Task: estimate the r2SCAN result for Ca4Cu4Si3 (space group Cmcm, #63).
Answer: resistivity times mean free path along worst axis 56.9 ×10⁻¹⁶ Ω m²

Task: estimate the r2SCAN+rVV10 result for C11H13CuN5O4 (space group P-1, #2).
Answer: hole mass (at 16° from the normal to the ac plane) 34 m_e

Q: What does r2SCAN+rVV10 with HSE06 band edges give for interstitial Cl in TaI2Cl3 (space group P-1)?
A: The unpaired electrons (charge +1) is 0.00, the unpaired electrons (charge 0) is 1 and the unpaired electrons (charge -1) is 0.00.

Task: estimate the r2SCAN+rVV10 result for NaIrH2Cl8 (space group C2/m, #12).
Answer: largest spin moment within a sphere 0.87 μB

Q: What does r2SCAN with HSE06 band edges give for V_Cd in rock-salt CdS (space group Fm-3m, #225) (remark: further charges may be stable)?
A: The transition level above valence band (+4/+2) is 0.29 eV, the transition level below conduction band (+4/+2) is 0.94 eV, the transition level above valence band (+2/-2) is 0.62 eV and the transition level below conduction band (+2/-2) is 0.61 eV.

Task: estimate the r2SCAN result for Ti6NbZn (space group P4/mmm, #123).
Answer: quadrupole coupling size (Zn) 5.03 MHz and highest NQR line (Zn) 1.51 MHz

Q: What does r2SCAN give for CsRbNaAlH6 (space group F-43m, #216)?
A: The lowest optical phonon at the zone centre (negative if imaginary) is 86.06 cm⁻¹, the mean electronic relative permittivity is 3.283, the long-wavelength refractive index (mean over directions) is 1.812 and the birefringence (extraordinary less ordinary index) is 0.000.

Q: What does RPBE give for the (2-1-16) surface of Y9Bi2RuSe6 (space group R-3)?
A: The adsorption energy of N by RPBE is -1.63 eV.

Task: estimate the r2SCAN + spin-orbit coupling result for TiPtSi (space group F-43m) (remark: The undoped crystal's own electrons and holes change the coefficient by 10 μV/K or more up to 10¹⁹ per cm³ at 900 K, and the second set's often at heavier doping and lower temperature too. Those values hang on the gap, and on giving electrons and holes the same relaxation time. HSE06 gives these bands a gap of 1.55 eV).
Answer: undoped Seebeck coefficient with scattering by density of states (600 K) -634 μV/K and undoped Seebeck coefficient with scattering by density of states (900 K) -424 μV/K

Q: What does r2SCAN+U give for FrFe(SO4)2 (space group P-3, #147)?
A: The energy of formation is -1.8 eV per atom.

Q: What does HSE06 + spin-orbit coupling give for electron transport in matlockite-type BaClF?
A: The Seebeck coefficient at 600 K (doping 1e+18 per cm³) is -511 μV/K, the Seebeck coefficient at 600 K (doping 1e+19 per cm³) is -315 μV/K and the Seebeck coefficient at 600 K (doping 1e+20 per cm³) is -136 μV/K.

Task: estimate the r2SCAN result for MnPd3Al2 (space group P4/mmm, #123) (remark: metallic, and in good metals electrons carry most of the heat).
Answer: bulk over shear modulus 2.91, longitudinal sound speed 5.23 km/s, transverse sound speed 2.54 km/s, mean sound speed 2.85 km/s, Debye temperature 348 K and minimum lattice thermal conductivity 0.96 W/(m K)

Q: What does r2SCAN give for a neutral Fe vacancy in Fe3P (space group I-4) (site 8g at 0.01 0.14 0.25, Fe-rich)?
A: The unrelaxed formation energy is 1.02 eV and the change of net moment is -2 μB.

Q: What does r2SCAN+rVV10 give for SrLa4Te6 (space group Cmcm)?
A: The states at the Fermi level per eV per atom of its element (Sr 4d) is 0.052, the states at the Fermi level per eV per atom of its element (La 5d) is 0.71, the states at the Fermi level per eV per atom of its element (La 4f) is 0.12, the states at the Fermi level per eV per atom of its element (Te 5s) is 0.002 and the states at the Fermi level per eV per atom of its element (Te 5p) is 0.058.

Q: What does r2SCAN give for Pb4SnS4Te (space group I4mm, #107) (+1% uniaxial strain along [100], other dimensions held)?
A: The energy relative to the unstrained cell is 0.675 meV/atom and the uniaxial stress, positive in tension is 0.781 GPa.

Task: estimate the r2SCAN+U result for LiTl2MoF6 (space group Fm-3m).
Answer: effective density of valence states at 300 K 1.8e+21 per cm³, distance to the next valence band of its spin 0.00 eV and distance to the valence top of the other spin 1.14 eV